Simulation summary

r2SCAN+rVV10 gives Ag3SbTe3 in R3c, #161 a distance between the nearest silver and tellurium atoms of 2.80 Å and a distance between the nearest antimony and tellurium atoms of 2.84 Å.
r2SCAN+rVV10 gives the cubic Al(110)/orthorhombic Sr3Sn2O7(100) interface, coincidence cell 2 a shortest distance across the interface of 1.77 Å and an interface dipole barrier of 3.14 eV.
r2SCAN with HSE06 band edges gives antisite phosphorus on the aluminum sublattice (P(Al)) in GaAl2P3 in Cc, #9 (4a site at (0.5, 0.08, 0.5)) a luminescence band width at 300 K for capture of a hole by the defect with charge +1 of 0.31 eV.
r²SCAN gives a neutral oxygen monovacancy (V(O)) in BaAlBO3F2 in P6_3/m, #176 (48-atom host supercell, chemical potentials taken from the elemental phases) a defect formation energy of 6.5 eV.